As1 Au2 Ba4 P1 (P2/m) by r²SCAN+rVV10 => calculated minimum vertical band gap in the presence of SOC 0.63 eV
Sn2Ge (C2/m), (21-1) surface by DFT (r2SCAN) => electron work function 4.52 eV
a-As0.26S0.74 by DFT (r2SCAN) (remark: a learned potential made the glass) => zero-frequency dielectric constant 7.164
F6 H6 Hf1 O2 (C2/c) by r²SCAN+rVV10 => electric field gradient (EFG) V_zz at hafnium nuclei -15.0 ×10²¹ V/m², asymmetry parameter of the electric field gradient at Hf 0.06, Hf quadrupolar coupling constant C_Q (absolute value) 1223 MHz, frequency of the uppermost Hf NQR line 262 MHz, electric field gradient (EFG) V_zz at oxygen nuclei -13.6 ×10²¹ V/m², asymmetry parameter of the electric field gradient at O 0.07